Calculated properties

Formula	Symmetry	Theory	Electronic density of states N(E<sub>F</sub>) with SO coupling [per eV per atom]
silver iridium oxide (Ag<sub>2</sub>IrO<sub>4</sub>)	#12	DFT-r2SCAN	0.52